* orthorhombic RuYCa2O6 (space group Cmc2_1, #36): r2SCAN meta-GGA ΔHf -2.57 eV atom⁻¹
* malayaite (SnCaSiO5): r2SCAN meta-GGA ΔHf -2.75 eV atom⁻¹
* hexagonal TiScC2 (space group P6_3/mmc, #194): r2SCAN meta-GGA ΔHf -0.73 eV atom⁻¹
* AlVF6 (space group R-3): r2SCAN+U ΔHf -3.53 eV atom⁻¹